First-principles data

compound  symmetry  method  absolute value of the spin moment μS at the U site (SOC included) [μB]  total spin magnetic moment with spin-orbit coupling [μB per formula unit]
K2UBr6  P-31m  r2SCAN+rVV10  1.81  1.88